Measured properties

Q: What standard entropy has been measured for I (298 K)?
A: 7.018 k_B per atom.